With MACE-MPA-0+D3(BJ) (machine-learned potential), we obtain for CB4Cl6O in #160 (1.5 GPa) a minimum optical phonon frequency ω_min at the Γ point (imaginary modes negative) of 19.36 cm⁻¹.
With DFT-r2SCAN, we obtain for MoTeO6 in #148 (at T = 300 K) a frequency ω at which the normalized cumulative κ_L reaches 50% of 95 cm⁻¹ and a frequency ω at which the normalized cumulative κ_L reaches 90% of 165 cm⁻¹.